With r²SCAN, we obtain for Cs<sub>2</sub>NpO<sub>4</sub>(O<sub>2</sub>) [Immm] a hole mass along the b-axis of 25 m_0 and an effective hole mass parallel to a of 29 m_0. Calculations on LaNdH2I4 [P-6m2] with r²SCAN+rVV10 yield an ab-plane hole mass of 1.6 m_0 and a hole effective mass along [001] of 13 m_0.